Computed values

According to PBEsol+DMFT, CuSe [C2/m] has a Sommerfeld parameter γ of 1.788 mJ/(mol K²).
According to r²SCAN+U, quasi-harmonic to first order, at constant pressure, with the electrons' part, if any, Lu<sub>2</sub>Mo<sub>2</sub>O<sub>7</sub> [I4<sub>1</sub>/a] has a r2SCAN+U isobaric heat capacity at 300 K of 222 J/(mol K).
According to r2SCAN, FeNb3Se6 [P6322] has an energy above the convex hull of 5 meV atom⁻¹, an atomization energy per atom of 4.84 eV atom⁻¹, a N(E<sub>F</sub>) of 0.49 per eV per atom, a Sommerfeld parameter γ from the bare DOS at E<sub>F</sub> of 11.4 mJ/(mol K²) and a mass per unit volume of 6.59 g/cc.
According to PBEsol+DMFT, CaMgRh<sub>2</sub>Si<sub>2</sub> [P-3m1] has a Sommerfeld parameter γ of 8.478 mJ/(mol K²).
According to r2SCAN, RhPtZn3Sn2 [P63/mmc] has an energy above the convex hull of 10 meV atom⁻¹, an atomization energy per atom of 3.57 eV atom⁻¹, a N(E<sub>F</sub>) of 0.33 per eV per atom, a Sommerfeld parameter γ from the bare DOS at E<sub>F</sub> of 5.53 mJ/(mol K²), a mass per unit volume of 9.77 g/cc and a formation energy per atom including spin-orbit coupling of -0.416 eV atom⁻¹.
At the PBEsol+DMFT level, CoRhAl [F-43m] (on the lattice of CoCuAl) shows a Sommerfeld parameter γ of 42.00 mJ/(mol K²).
According to PBEsol+DMFT, TaNbNi [Fmmm] has a Sommerfeld parameter γ of 9.423 mJ/(mol K²).
At the PBEsol+DMFT level, Ti<sub>2</sub>TaVN<sub>2</sub> [P4mm] ((100) biaxial strain, ε = -1%) shows a Sommerfeld parameter γ of 9.462 mJ/(mol K²).
At the r²SCAN+U+rVV10 level, CuMoBr6 [R-3] shows an energy above the convex hull of 110 meV atom⁻¹, a N(E<sub>F</sub>) of 0.51 per eV per atom, a Sommerfeld parameter γ from the bare DOS at E<sub>F</sub> of 9.52 mJ/(mol K²) and a mass per unit volume of 5.28 g/cc.
At the PBEsol+DMFT level, the (110) facet of NbAu<sub>4</sub> [I4/m] (slab thickness = 4.5 Å) shows a Sommerfeld parameter γ of 16.835 mJ/(mol K²).
According to r2SCAN, Ba<sub>2</sub>PtTiO<sub>6</sub> [Fm-3m] has a 50 K vibrational entropy of 13 J/(mol K), a 100 K vibrational entropy of 55 J/(mol K), a 200 K vibrational entropy of 145 J/(mol K), a 298 K vibrational entropy of 219 J/(mol K), a 600 K vibrational entropy of 374 J/(mol K) and a 1000 K vibrational entropy of 497 J/(mol K).
At the r2SCAN level, Sc4Ru2PdGa [R-3m] shows an energy above the convex hull of 58 meV atom⁻¹, an atomization energy per atom of 5.17 eV atom⁻¹, a N(E<sub>F</sub>) of 0.35 per eV per atom, a Sommerfeld parameter γ from the bare DOS at E<sub>F</sub> of 6.56 mJ/(mol K²) and a mass per unit volume of 6.76 g/cc.
At the r2SCAN level, Zn<sub>12</sub>Al<sub>17</sub> [I-43m] shows an energy above the convex hull of 61 meV atom⁻¹, an atomization energy per atom of 2.65 eV atom⁻¹, a N(E<sub>F</sub>) of 0.30 per eV per atom, a Sommerfeld parameter γ from the bare DOS at E<sub>F</sub> of 20.3 mJ/(mol K²) and a mass per unit volume of 4.59 g/cc.
At the r2SCAN level, FeNi<sub>5</sub>Zn<sub>2</sub> [I4/mmm] shows an energy above the convex hull of 30 meV atom⁻¹, an atomization energy per atom of 4.02 eV atom⁻¹, a N(E<sub>F</sub>) of 0.36 per eV per atom, a Sommerfeld parameter γ from the bare DOS at E<sub>F</sub> of 6.88 mJ/(mol K²) and a mass per unit volume of 8.86 g/cc.
At the r²SCAN+U level, NiAsO4 [I41md] shows a constant-volume heat capacity at 50 K of 7.2 J/(mol K), a constant-volume heat capacity at 100 K of 31.8 J/(mol K), a constant-volume heat capacity at 200 K of 76.8 J/(mol K), a constant-volume heat capacity at 298 K of 105.0 J/(mol K), a constant-volume heat capacity at 600 K of 135.6 J/(mol K) and a constant-volume heat capacity at 1000 K of 144.0 J/(mol K).
At the r2SCAN level, Y<sub>2</sub>Zn<sub>2</sub>In<sub>3</sub> [Cmcm] shows an energy above the convex hull of 82 meV atom⁻¹, an atomization energy per atom of 3.09 eV atom⁻¹, a N(E<sub>F</sub>) of 0.26 per eV per atom, a Sommerfeld parameter γ from the bare DOS at E<sub>F</sub> of 4.34 mJ/(mol K²) and a mass per unit volume of 6.71 g/cc.
According to r²SCAN+rVV10, SrGa2Se4 [Cccm] has a 50 K vibrational entropy of 37.1 J/(mol K), a 100 K vibrational entropy of 101.5 J/(mol K), a 200 K vibrational entropy of 198.8 J/(mol K), a 298 K vibrational entropy of 263.2 J/(mol K), a 600 K vibrational entropy of 382.2 J/(mol K) and a 1000 K vibrational entropy of 470.4 J/(mol K).
At the r2SCAN level, YSc<sub>3</sub>O<sub>6</sub> [Ia-3] shows a 300 K volume of 12.75 Å^3/atom, a ρ(300 K) of 4.16 g/cc, a B<sub>static</sub> of 175 GPa, an incompressibility at 0 K of 171 GPa, an incompressibility at 300 K of 169 GPa and an isobaric heat capacity at 300 K of 196 J/(mol K).
According to PBEsol, ordered AlP<sub>0.8</sub>As<sub>0.2</sub> [Imm2] has a minimum optical phonon frequency ω<sub>min</sub> at the Γ point (imaginary modes negative) of 86.82 cm^-1, a directionally averaged linear coefficient of thermal expansion (CTE) at 300 K of 2.656 ppm/°C, a Grüneisen parameter at 300 K of 0.402, a constant-pressure heat capacity at 300 K of 41.90 J/(mol K) and a S at 298.15 K of 45.74 J/(mol K).
At the r2SCAN level, Na2PaTiS4 [P2/m] shows an energy above the convex hull of 46 meV atom⁻¹, an atomization energy per atom of 4.81 eV atom⁻¹, a N(E<sub>F</sub>) of 0.04 per eV per atom, a Sommerfeld parameter γ from the bare DOS at E<sub>F</sub> of 0.80 mJ/(mol K²), a mass per unit volume of 4.49 g/cc and a formation energy per atom including spin-orbit coupling of -1.687 eV atom⁻¹.
According to r2SCAN, BaPd<sub>4</sub>SnP<sub>2</sub> [P4/mmm] has an energy above the convex hull of 58 meV atom⁻¹, an atomization energy per atom of 4.26 eV atom⁻¹, a N(E<sub>F</sub>) of 0.59 per eV per atom, a Sommerfeld parameter γ from the bare DOS at E<sub>F</sub> of 11.04 mJ/(mol K²), a mass per unit volume of 7.53 g/cc and a formation energy per atom including spin-orbit coupling of -0.701 eV atom⁻¹.
According to PBEsol, SrMg<sub>2</sub>SbBi [P3m1] has a S at 298.15 K of 198.90 J/(mol K).
At the PET-OMAD-S (machine-learned potential) level, MgCa2S3 [Immm] shows a minimum optical phonon frequency ω<sub>min</sub> at the Γ point (imaginary modes negative) of 109.7 cm^-1, a directionally averaged linear coefficient of thermal expansion (CTE) at 300 K of 14.61 ppm/°C, a Grüneisen parameter at 300 K of 1.490, a constant-pressure heat capacity at 300 K of 140.40 J/(mol K) and a S at 298.15 K of 169.62 J/(mol K).
According to r²SCAN+rVV10, Y5Bi4As [I4/mmm] has an energy above the convex hull of 36 meV atom⁻¹, an atomization energy per atom of 4.74 eV atom⁻¹, a N(E<sub>F</sub>) of 0.11 per eV per atom, a Sommerfeld parameter γ from the bare DOS at E<sub>F</sub> of 2.6 mJ/(mol K²), a mass per unit volume of 7.55 g/cc and a formation energy per atom including spin-orbit coupling of -1.232 eV atom⁻¹.